When wurtzite ZnSe [P63mc] is calculated with MACE-MPA-0 (machine-learned potential), the unit cell volume is 95.23 Å³ and the number of formula units Z is 2.
We ran SevenNet-l3i5 (machine-learned potential) on ScBN$_{2}$ [P3m1, No. 156] and found that its volume of the unit cell is 40.41 Å³, its number of atoms in the cell is 4 and its volume per atom is 10.10 Å³.